Computed values

Within r²SCAN, Ba1 Ga1 O5 Sb1 (space group C2/c, No. 15) (remark: has imaginary modes) is found to have a most negative vibrational frequency of the lattice of -34 1/cm, an ω_max of 815 1/cm and a zone-center wavenumber νLO of the highest longitudinal mode of 815 1/cm.